First-principles data

With r2SCAN+U, we obtain for monoclinic MnTiO3F [Cc] an E(lowest non-altermagnetic order) − E(lowest altermagnetic order) of -11.4 meV per magnetic atom.